According to PBEsol+SOC, MoFe2Pt3 (space group P4/mmm) (remark: other calculations of this phase find no net moment) has a net magnetic moment per formula unit of 6.46 μB.
At the PBE+U level, Gd2AlGe3 (space group Pnma) (remark: another spin order may be lower) shows a net magnetic moment of 14.54 μB per formula unit.
According to r²SCAN+rVV10, AlNaSn5 (space group Cmc21) has a magnetic moment per formula unit of 0.00 μB.
According to r2SCAN, sodium metathioantimonite (space group Pm) has a total magnetic moment per formula unit of 0.00 μB.
At the r²SCAN+rVV10 level, ZrP2Se6 (space group R3) shows a net moment of 0.00 μB/formula unit.
At the r²SCAN+U level, Mg19CoO20 (space group P4/mmm) shows a net magnetic moment per formula unit of 0.00 μB.
At the r²SCAN+U+rVV10 level, Rb2MoCl6 (space group R-3m) shows a net moment of 0.00 μB/formula unit.
According to LDA, Cd3Dy (space group Fm-3m) (remark: not the ground state) has a net moment per formula unit of 4.62 μB.
At the r2SCAN level, BPSi2 (space group P-4m2) shows a magnetic moment per formula unit of 0.00 μB.
According to r²SCAN+D4, paraguanajuatite (dibismuth triselenide) has a magnetic moment of 0.00 μB/formula unit.
According to HSE06, Co4Fe3Mn (space group Im-3m) has a net moment of 19.07 μB per formula unit.
At the r²SCAN+rVV10 level, pseudobrookite cobalt dititanate shows a total spin moment of 0.00 μB/formula unit.